formula & space group & functional & remark & result \\
\hline
MoW3O12 & Pm & DFT (r2SCAN) & - & highest phonon frequency at q = 0 for the cell used in the calculation 1051 cm⁻¹ \\
SrCa$_2$P$_2$ & No. 164 & hybrid DFT (HSE06) & - & highest phonon frequency at q = 0 for the cell used in the calculation 272.4 cm⁻¹ \\
GdCo$_2$IrPt$_2$ & No. 74 & DFT (r2SCAN) & doubtful & highest phonon frequency at q = 0 for the cell used in the calculation 244.1 cm⁻¹; mixing energy relative to GdIr$_3$Pt$_2$ and GdCo$_3$Pt$_2$ in the P6/mmm structure 1.740 meV atom⁻¹ \\